We ran the study of adsorption in HSE06 (starting from r2SCAN+rVV10's structures) on MgHg2Te3(010) (Cc) and found that its CO adsorption energy (HSE06) is -0.34 eV. When YCuTe2(100) (P2/m) is calculated with the study of adsorption in HSE06 (starting from r2SCAN's structures), the CO adsorption energy (HSE06) is -0.44 eV.